Within r2SCAN, Cu2Se2SiTe2Zn [C2] is found to have a formation energy per atom of -0.3 eV/atom.